When Hg2Cd2SSe3 (P3m1) is calculated with MACE-MPA-0 (machine-learned potential), the volume of the unit cell is 237.1 Å³ and the number of formula units Z is 1. When SnIn2AgSr (I4mm) is calculated with PBEsol, the unit-cell volume (Z = 2) is 262.4 Å³. When SiGe (I-4m2) is calculated with Tersoff (force field), the volume of the unit cell is 255.3 Å³ and the number of formula units Z is 6. When PtCoMoTi (F-43m) is calculated with EAM (force field) (remark: not the ground state), the volume of the unit cell (16 atoms) is 240.2 Å³ and the volume per atom is 15.01 Å³. When CaPt2Zn3 (P6/mmm) is calculated with r2SCAN, the unit cell volume is 316.4 Å³ and the number of formula units Z is 3. When Ga2Pt4HfY (P-6m2) is calculated with r2SCAN, the unit cell volume is 143.0 Å³, the number of formula units Z is 1 and the volume per atom is 17.87 Å³. We ran LDA on Sn2Zn2SrBa (P-3m1) and found that its cell volume is 165.7 Å³, its number of atoms in the cell is 6 and its volume per atom is 27.61 Å³. We ran PBE on SnO2 (P6222) and found that its volume of the unit cell is 205.5 Å³ and its number of formula units Z is 3. When Cr2Ti2CN3 (Imm2) is calculated with r2SCAN, the cell volume V (16 atoms) is 149.3 Å³ and the volume per atom is 9.330 Å³. When La3Bi2S (Immm) is calculated with PET-OMAD-S (machine-learned potential), the cell volume V is 381.1 Å³ and the number of atoms in the cell is 12. We ran r2SCAN on BiLa5SrSe7 (P1) and found that its volume of the unit cell is 396.2 Å³ and its number of atoms in the cell is 14. When BeCaSi (F-43m) is calculated with PET-MAD-S 1.6+D3(BJ) (machine-learned potential), the volume of the unit cell (Z = 4) is 242.7 Å³ and the volume per atom is 20.23 Å³. We ran PET-OMat-S (machine-learned potential) on MAX-phase GaMo2C and found that its volume of the unit cell is 107.6 Å³ and its number of formula units Z is 2. When CoK2S2 (Ibam) is calculated with r²SCAN+rVV10, the cell volume is 501.4 Å³, the number of atoms in the cell is 20 and the volume per atom is 25.07 Å³. We ran PBE on TiBr2 (P-3m1) and found that its volume of the unit cell is 87.54 Å³ and its number of formula units Z is 1. When Zn4FrP3 (P4/mmm) is calculated with r2SCAN, the conventional cell volume is 174.8 Å³ and the number of formula units Z is 1. We ran PET-OMAD-S+D3(BJ) (machine-learned potential) on PtSnS4 (P2/m) and found that its unit cell volume is 111.1 Å³, its number of atoms in the cell is 6 and its volume per atom is 18.51 Å³. When Zn2BeSe2Te (P3m1) is calculated with r2SCAN, the volume of the conventional unit cell (Z = 1) is 136.3 Å³ and the volume per atom is 22.71 Å³. We ran SevenNet-0 (machine-learned potential) on SnCN2 (R-3m) and found that its volume of the unit cell (hexagonal axes) is 204.0 Å³ and its number of atoms in the cell is 12. We ran r²SCAN+D3(BJ) on Tl8TeS3Se4 (P3m1) and found that its cell volume (16 atoms) is 492.9 Å³. We ran EAM (force field) on Ni4PdCo (P2/m) and found that its volume of the conventional unit cell (6 atoms) is 70.05 Å³ and its volume per atom is 11.67 Å³. We ran r2SCAN on Nb8Ba7K8TeS32 (P1) and found that its unit cell volume is 1656 Å³ and its number of formula units Z is 1. When MnTeO3 (Pnma) is calculated with r²SCAN+U+rVV10, the volume of the conventional unit cell (Z = 4) is 258.4 Å³. We ran r2SCAN on Au2Na4PSb (Amm2) and found that its conventional cell volume is 377.3 Å³, its number of atoms in the cell is 16 and its volume per atom is 23.58 Å³. When Ge2VSbSe5 (P3m1) is calculated with rVV10, the cell volume V (9 atoms) is 216.9 Å³. When VMoSTe3 (P3m1) is calculated with rVV10, the unit cell volume is 146.2 Å³ and the number of formula units Z is 1. We ran r²SCAN+rVV10 on LiBiSe2 (P3m1) and found that its cell volume is 104.5 Å³ and its number of formula units Z is 1. We ran r2SCAN on Pd4Ca3Sr (P4/mmm) and found that its volume of the unit cell is 180.9 Å³, its number of formula units Z is 1 and its volume per atom is 22.61 Å³. We ran r2SCAN on Mo2NbTa (C2/m) and found that its unit cell volume (8 atoms) is 133.4 Å³. When Li2Zr6BCl15 (I4/mmm) is calculated with r²SCAN+rVV10, the unit cell volume (Z = 2) is 1043 Å³. When Eu2AgAl6Si4 (R-3m) is calculated with PBE+U, the cell volume V (hexagonal axes, Z = 3) is 833.0 Å³. We ran r2SCAN on Ca7Sc2O10 (C2/m) and found that its volume of the conventional unit cell is 1045 Å³ and its number of formula units Z is 4.